Calculated properties

According to r2SCAN, of the electrons alone, at long wavelengths, monoclinic Ba1 F4 O2 W1 (Cm) has a refractive index of 1.650 and a birefringence of 0.105.
At the r2SCAN, of the electrons alone, at long wavelengths level, tetragonal Ca1 O4 S1 (I41/amd) shows a refractive index of 1.623 and a birefringence of 0.080. In the lab, Ca1 O4 S1 (anhydrite, Cmcm) shows a refractive index of 1.57 and a size of the birefringence of 0.044 (at 589 nm, gamma minus alpha).
At the r2SCAN, of the electrons alone, at long wavelengths level, trigonal Ac2 Hf3 O9 (P-3c1) shows a refractive index of 2.056 and a birefringence of 0.039.
At the r2SCAN, of the electrons alone level, rhombohedral Rb1 Se2 Y1 (R-3m) shows a refractive index of 2.220 and a birefringence of 0.253.
According to r2SCAN, of the electrons alone, KZn2ScTe4 (C2/m) has a refractive index of 2.607 and a birefringence of 0.668.
At the r2SCAN, of the electrons alone, at long wavelengths level, Sr4I5F3 (P-62m) shows a refractive index of 1.895 and a birefringence of 0.028.
According to r2SCAN, of the electrons alone, at long wavelengths, orthorhombic Na1 Nd1 O6 Ti2 (Pmn21) has a refractive index of 2.369 and a birefringence of 0.072.
According to r2SCAN, of the electrons alone, at long wavelengths, orthorhombic Ba3 O4 (Imm2) has a refractive index of 1.916 and a birefringence of 0.062.
According to r2SCAN, of the electrons alone, Be2Al2S5 (C2) has a refractive index of 2.183 and a birefringence of 0.010.
At the r2SCAN, of the electrons alone, at long wavelengths level, BiO(IO3) (Pca21) shows a refractive index of 2.279 and a birefringence of 0.115.
At the r2SCAN, of the electrons alone, at long wavelengths level, rhombohedral Co1 O3 Sc1 (R3c) shows a refractive index of 2.824 and a birefringence of 0.013.
According to PBEsol, of the electrons alone, at long wavelengths, orthorhombic Ba1 Nb1 O6 Ta1 (Pmc21) has a refractive index of 2.279 and a birefringence of 0.264.
According to r2SCAN, of the electrons alone, at long wavelengths, BaPdHfS3 (Cmcm) has a refractive index of 3.173 and a birefringence of 0.736.